DFT results

When rhombohedral RbICl₆ (R3̄m) is calculated with r²SCAN, the cell volume V (hexagonal axes) is 740.7 Å³ and the number of formula units Z is 3. When rhombohedral K₃LiS₂ (R32) is calculated with r2SCAN+rVV10, the cell volume V (hexagonal axes) is 542.2 Å³ and the number of formula units Z is 3. We ran PET-OMat-S (machine-learned potential) on orthorhombic Hf₄CoNi₃Si₄ (Pmm2) and found that its cell volume V (Z = 1) is 197.3 Å³ and its volume per atom is 16.44 Å³. When tetragonal NbMoGeSi₃ (P4mm) is calculated with r²SCAN, the cell volume V (6 atoms) is 86.22 Å³.